formula	space group	system	method	remark	result
Ca4Nb2O9	P21/c	Ca self-interstitial (Ca_i)	r²SCAN with HSE06 band edges	further charges may be stable	zero-phonon line for hole capture in charge state +1 4.14 eV; reorganisation energy λ for hole capture by a centre of charge +1 0.93 eV; average phonon energy for hole capture in charge state +1 77 meV; lower bound on the Huang–Rhys factor S for hole capture in charge state +1 12.1; classical energy barrier for hole capture by multiphonon emission at charge +1 2.75 eV; emission maximum assuming radiative hole capture by a center of charge +1 3.21 eV
KAlWO5	C2/c	-	r2SCAN meta-GGA	-	mh* normal to the bc plane 3.0 mₑ; hole effective mass along the b axis 5.4 mₑ; c-axis hole mass mh,c 6.6 mₑ
LiPrGe	P-62m	-	HSE06 hybrid DFT	-	intrinsic a-axis conductivity normalised by the relaxation time τ at 600 K 3.4 ×10¹⁸ per Ω m s; intrinsic a-axis conductivity normalised by the relaxation time τ at 900 K 5.3 ×10¹⁸ per Ω m s; undoped electrical conductivity over relaxation time along the c axis at 600 K 21 ×10¹⁸ per Ω m s; undoped electrical conductivity over relaxation time along the c axis at 900 K 33 ×10¹⁸ per Ω m s
MgZrWO6	P42nm	-	r2SCAN meta-GGA	-	E_above_hull 73 meV per atom; cohesive energy per atom 6.55 eV/atom; calculated density 6.28 g/cm^3; formation energy with SOC -2.938 eV/atom
ScPd2Zn	Fm-3m	-	r2SCAN meta-GGA	-	interband imaginary permittivity ε″ at 0.5 eV 30; interband imaginary permittivity ε″ at 0.75 eV 16; interband imaginary permittivity ε″ at 1 eV 13; interband imaginary permittivity ε″ at 1.25 eV 6.3; interband imaginary permittivity ε″ at 1.5 eV 4.2; interband imaginary permittivity ε″ at 2 eV 7.0
Ge3C3Sb2	P3m1	-	r²SCAN+rVV10	-	magnetic moment per atom 0.00 μB per atom
LiIr2AuO6	R3	-	DFT (PBEsol)	-	V/N 10.7 Å³ per atom
LiYCl4	C2/m	+1% uniaxial strain along [010]	r²SCAN+D3(BJ)	-	V/N 25.0 Å³ per atom